Cs3P7 (space group P41); DFT-r2SCAN; unit cell volume 1416 Å³; number of formula units Z 4; volume per atom 35.40 Å³
BaTiO3 (barium titanium oxide) (space group Pm); DFT-PBEsol; unit cell volume (5 atoms) 64.07 Å³
δ′-dititanium nitride (space group I41/amd); AM05; unit cell volume 147.8 Å³; number of formula units Z 4
Hf2ZrN (space group Cmmm); DFT-r2SCAN; unit cell volume (Z = 2) 141.0 Å³
Dy2Rh2In (space group Immm); DFT-r2SCAN; unit cell volume 210.0 Å³; number of atoms in the cell 10
NaSr3Ir2Ta2O12 (space group R-3); DFT-r2SCAN; unit cell volume (hexagonal axes) 1487 Å³; number of formula units Z 6
Ba4SO3 (space group P-43m); MS-B86bl; unit cell volume (8 atoms) 239.1 Å³; volume per atom 29.89 Å³
galena (lead sulphide); SevenNet-l3i5 (machine-learned potential); unit cell volume (8 atoms) 217.0 Å³
filled skutterudite CeOs4P12; revPBE; unit cell volume (34 atoms) 540.6 Å³; volume per atom 15.90 Å³
W2Pb2S5Se3 (space group P3m1); r²SCAN+rVV10; unit cell volume 267.8 Å³; number of formula units Z 1
Ba(OH)2·H2O (space group Cm); r²SCAN+rVV10; unit cell volume 162.2 Å³; number of formula units Z 2; volume per atom 10.14 Å³
AgAuSn6Bi2 (space group C2); r²SCAN+rVV10; unit cell volume (20 atoms) 525.6 Å³
CsTaOF4 (space group P4/m); r²SCAN+rVV10; unit cell volume (Z = 1) 129.4 Å³
ScIrCoAl (space group F-43m); DFT-PBEsol; unit cell volume 222.2 Å³; number of formula units Z 4; volume per atom 13.89 Å³
Nb2AlB6 (space group P6/mmm); DFT-r2SCAN; unit cell volume (Z = 1) 80.55 Å³; volume per atom 8.950 Å³
SrAg2PbCl6 (space group R-3); DFT-r2SCAN; unit cell volume (hexagonal axes, Z = 3) 879.8 Å³
PtIr2PdGe2Si2 (space group Pm); PW91; unit cell volume (8 atoms) 125.9 Å³; volume per atom 15.74 Å³
SrTa2O6 (strontium metatantalate) (space group C2/m); DFT-r2SCAN; unit cell volume (18 atoms) 264.6 Å³
Ge5Si7 (space group P3m1); DFT-PBE; unit cell volume 260.2 Å³; number of formula units Z 1; volume per atom 21.69 Å³
AcSnGe (space group Cmcm); DFT-r2SCAN; unit cell volume 360.1 Å³; number of atoms in the cell 12
Sn2SiPTe2 (space group P-4m2); optB88-vdW; unit cell volume 163.0 Å³; number of atoms in the cell 6
Cs2PbI2Cl2 (space group I4/mmm); r²SCAN+rVV10; unit cell volume (14 atoms) 600.0 Å³
C11b niobium disilicide; PET-MAD-S 1.6 (machine-learned potential); unit cell volume (Z = 2) 87.33 Å³
Pd3In (space group Immm); DFT-PBEsol; unit cell volume 125.1 Å³; number of atoms in the cell 8; volume per atom 15.64 Å³
TiCo2Al (space group P4/mmm); SevenNet-0 (machine-learned potential); unit cell volume (Z = 1) 49.39 Å³
ScTe4 (space group P4/mcc); r²SCAN+rVV10; unit cell volume 311.9 Å³; number of formula units Z 2
TlAuSe (space group Pmma); r²SCAN+rVV10; unit cell volume 163.3 Å³; number of formula units Z 2
CuAuH2S2 (space group P2/c); r²SCAN+D4; unit cell volume 197.9 Å³; number of atoms in the cell 12; volume per atom 16.49 Å³
CuAl2 (copper dialuminide) (space group Cmcm); EAM (force field); unit cell volume 183.2 Å³; number of atoms in the cell 12
Ta3WSe8 (space group Cmmm); DFT-r2SCAN; unit cell volume (24 atoms) 549.8 Å³
alpha-MnS (space group Fm-3m); BLYP; unit cell volume (8 atoms) 143.9 Å³; volume per atom 17.99 Å³
La4Co2Cd3 (space group P2/m); DFT-r2SCAN; unit cell volume (9 atoms) 235.7 Å³